First-principles data

DFT-r2SCAN run on CaPdCd (space group P-62m, #189), wavelength: 633, thickness: 10 finished: chroma C* = 15, solar-weighted absorptance of a planar surface = 31 %, T_vis (daylight, 10 nm thick film) = 45 %, spectral bandwidth of optical hyperbolicity = 0.00 eV, reflectance contrast between polarisations at 633 nm = 13 points
DFT-r2SCAN run on ThPoTe3 (space group P4/nmm), wavelength: 1100, thickness: 10 finished: chroma C* = 8, solar-weighted absorptance of a planar surface = 45 %, T_vis (daylight, 10 nm thick film) = 46 %, spectral bandwidth of optical hyperbolicity = 0.60 eV, reflectance contrast between polarisations at 1100 nm = 41 points